First-principles data

When FeO<sub>4</sub>SiZn (Cmcm) is calculated with r2SCAN+U, the electron mass (along c) is 0.32 m_e, the electron mass (along b) is 0.41 m_e and the electron mass (along a) is 0.44 m_e. When EuF<sub>6</sub>Pd (R-3) is calculated with r2SCAN, the energy above hull is 90 meV/atom, the cohesive energy is 4.09 eV/atom and the density is 4.94 g/cm³. When AsFLaRh (P4/nmm) is calculated with PET-MAD-S 1.6 (machine-learned potential), the shear modulus (Hill average) is 42.59 GPa, the Young's modulus (Hill average) is 112.1 GPa, the elastic constant C11 is 167.9 GPa, the elastic constant C12 is 60.15 GPa, the elastic constant C13 is 87.45 GPa and the elastic constant C33 is 114.5 GPa. When C<sub>2</sub>HfZr<sub>3</sub> (P-3m1) is calculated with r2SCAN, the mean Bader basin volume (Hf) is 20.4 Å³, the mean Bader basin volume (Zr) is 17.8 Å³ and the mean Bader basin volume (C) is 14.6 Å³. We ran r2SCAN on the Mössbauer hyperfine parameters of 119Sn in LaNi<sub>2</sub>Sn<sub>2</sub> (P4/nmm) and found that its mean isomer shift against CaSnO3 or SnO2 is 1.70 mm/s. We ran r2SCAN on MnP-type rhodium silicide and found that its states at the Fermi level per eV per atom of its element (Rh 4d) is 0.37 and its states at the Fermi level per eV per atom of its element (Si 3p) is 0.11. When the (001) surface plane of HNSr (Cmcm) (16.3-Å-thick slab) is calculated with HISS, the calculated smallest direct gap is 2.792 eV. When GaMg<sub>4</sub>NbO<sub>8</sub> (F-43m) is calculated with PET-MAD-S 1.6 (machine-learned potential), the bulk modulus is 152 GPa. When Ba<sub>2</sub>Pt (P-3m1) is calculated with r2SCAN+rVV10, the colour CIELAB (L*) is 67, the colour CIELAB (a*) is 1, the colour CIELAB (b*) is 19 and the colour CIELAB (C*) is 20. When F<sub>6</sub>KSe (R-3m) is calculated with r2SCAN, the energy above hull is 48 meV/atom, the cohesive energy is 3.15 eV/atom and the density is 3.27 g/cm³. When ScInY2N4 (C2/m) is calculated with r2SCAN, the lowest optical phonon at the zone centre (negative if imaginary) is 112.0 cm⁻¹, the mean lattice thermal conductivity at 300 K is 9.942 W/(m K) and the mean lattice thermal conductivity at 300 K with a single isotope of each element is 9.947 W/(m K). We ran r2SCAN+rVV10 on C12H10CuN12 (P-1) and found that its electron density of states mass is 11 m_e, its effective density of conduction states at 300 K is 9.3e+20 per cm³, its distance to the next conduction band of its spin is 1.64 eV, its distance to the conduction bottom of the other spin is 1.67 eV, its hole mass is 5.8 m_e and its hole density of states mass is 4.8 m_e. When Br<sub>6</sub>H<sub>2</sub>Re (P2<sub>1</sub>/c) is calculated with r2SCAN+rVV10 shifted to the HSE06 gap, the refractive index at long wavelengths is 2.20, the electronic permittivity is 4.84, the refractive index at 589 nm is 2.39, the birefringence at long wavelengths is 0.352, the birefringence at 589 nm is 0.490 and the onset of direct absorption at 1 per μm is 2.48 eV. We ran r2SCAN on Al<sub>2</sub>Au<sub>5</sub>Sr (Immm) and found that its quadrupole coupling size (Al) is 9.72 MHz and its highest NQR line (Al) is 2.74 MHz. When Ca<sub>2</sub>Pt<sub>2</sub>Zn (Immm) is calculated with r2SCAN+rVV10, the energy of formation is -0.9 eV/atom. We ran r2SCAN+rVV10 on As<sub>3</sub>Ca<sub>2</sub>Pt<sub>7</sub>Sc (I-4m2) and found that its bulk modulus is 150 GPa.